DFT results

Q: What does r2SCAN meta-GGA give for Pd₂Pt₂P [Ccc2]?
A: The reflectance (450 nm) is 46 %, the reflectance (550 nm) is 55 %, the reflectance (633 nm) is 60 % and the reflectance (650 nm) is 61 %.

Task: estimate the r²SCAN+rVV10 result for Ba₃Ca₃As₄P₂ [P-62m].
Answer: mean Bader charge (Ba) 1.29 e, mean Bader charge (Ca) 1.43 e, mean Bader charge (As) -1.35 e and mean Bader charge (P) -1.39 e

Task: estimate the SCAN result for CdLaAuGa [F-43m].
Answer: energy of formation -0.64 eV/atom

Task: estimate the r2SCAN meta-GGA result for Zr₄Ti₂Ga₃N₃ [C2/c].
Answer: states at the Fermi level per eV per atom of its element (Zr 4d) 0.52, states at the Fermi level per eV per atom of its element (Ti 3d) 0.75, states at the Fermi level per eV per atom of its element (Ga 4s) 0.014, states at the Fermi level per eV per atom of its element (Ga 4p) 0.19 and states at the Fermi level per eV per atom of its element (N 2p) 0.046

Q: What does r2SCAN meta-GGA give for YPd₂Pt₃ [P6/mmm]?
A: The interband ε2 (3 eV) is 12 and the interband ε2 (5 eV) is 5.9.

Task: estimate the HSE06 hybrid DFT result for Pm₆BiO₁₂ [R-3] (remark: 4f levels left out).
Answer: calculated gap of one spin 3.67 eV

Q: What does WC give for ZnYAl4 [P-3m1]?
A: The density of states within about 0.4 eV of the Fermi level is 0.476 states/eV per atom.

Q: What does PBE0 give for tetragonal calcium tungstate (remark: of the electrons alone, at long wavelengths)?
A: The refractive index is 1.84 and the birefringence is 0.00932.
Measurements on it find a refractive index of 1.92 (scheelite, at 589 nm, mean index) and a size of the birefringence of 0.016 (scheelite, at 589 nm, natural).

Task: estimate the r2SCAN meta-GGA result for Sr4Pd [Pm-3m].
Answer: states at the Fermi level per eV per atom of its element (Sr 4d) 0.66 and states at the Fermi level per eV per atom of its element (Pd 4d) 0.046

Q: What does r²SCAN+rVV10 give for InGeSe₃ [R-3]?
A: The shear modulus is 18 GPa and the Young's modulus is 46 GPa.

Q: What does r2SCAN meta-GGA give for LiLuSi₂O₆ [R-3]?
A: The static permittivity is 10.7.

Q: What does r²SCAN+rVV10 shifted to the HSE06 gap give for YCdInCl6 [P-31c]?
A: The onset of direct absorption at 1 per μm is 3.98 eV, the calculated onset above band gap is 0.21 eV, the onset of direct absorption at 10 per μm is 4.68 eV, the direct absorption at 589 nm is 0.00 per μm and the efficiency of an ideal solar cell 0.5 μm thick by direct absorption is 0.2 %.

Q: What does r²SCAN + SOC give for p-type conduction in cesium tetrafluoroaurate (CsAuF₄) [Immm]?
A: The highest power factor over relaxation time (300 K) is 6.2 ×10¹⁰ W/(m K² s), the highest power factor over relaxation time (600 K) is 5.8 ×10¹⁰ W/(m K² s) and the highest power factor over relaxation time (900 K) is 4.7 ×10¹⁰ W/(m K² s).

Task: estimate the HSE06 + SOC result for negative charge carriers (e⁻) in silver orthotellurate (Ag₆TeO₆) [R-3].
Answer: Seebeck coefficient at 300 K (doping 1e+18 per cm³) -400 μV/K, Seebeck coefficient at 300 K (doping 1e+19 per cm³) -210 μV/K and Seebeck coefficient at 300 K (doping 1e+20 per cm³) -67 μV/K

Task: estimate the r2SCAN meta-GGA result for a (010) film of SrNiF4 (about 7 Å thick (on the ordered crystal's own axes), with Cl for the outermost F).
Answer: electron affinity 4.91 eV

Q: What does r2SCAN meta-GGA give for RaBe2As2 [I4/mmm]?
A: The energy above hull is 0.0 meV/atom, the cohesive energy is 3.68 eV/atom, the density is 6.33 g/cm³ and the formation energy with spin-orbit coupling is -0.715 eV/atom.

Q: What does r2SCAN meta-GGA give for Ca₂Ru₇O₁₈ [P-1]?
A: The calculated least direct gap is 0.20 eV.

Task: estimate the r²SCAN's bands fitted to HSE06's (with spin-orbit coupling) result for NaAg₃Ni₂O₆ [R-3c] (temperature: 600, bands: hse06, carriers: electrons, doping: 19).
Answer: band gap of the bands used, in HSE06 with spin-orbit coupling 1.41 eV

Task: estimate the r²SCAN+U result for ScTaV2O6 [R3].
Answer: effective density of valence states at 300 K 3.1e+20 per cm³, distance to the next valence band of its spin 0.04 eV and distance to the valence top of the other spin 0.02 eV

Task: estimate the DFT (PBEsol) result for Zr₂Pd₂Sn [P4/mbm].
Answer: calculated band gap 0.00 eV

Q: What does r2SCAN meta-GGA give for SrLaNS [R3m]?
A: The energy of formation is -1.92 eV/atom.

Task: estimate the r2SCAN meta-GGA result for FeCo4Al5 [P4/mmm].
Answer: log moment slope with log volume 3.18 and hydrostatic bulk modulus 163 GPa

Q: What does r2SCAN meta-GGA give for Li₄Pu₃SbS₈ [R-3m]?
A: The site moments (Pu) is 4.72 μB.

Task: estimate the r2SCAN meta-GGA result for RbLiPu₂S₄ [Cmcm].
Answer: energy above hull 0.0 meV/atom, cohesive energy 4.53 eV/atom, density 5.79 g/cm³ and formation energy with spin-orbit coupling -1.933 eV/atom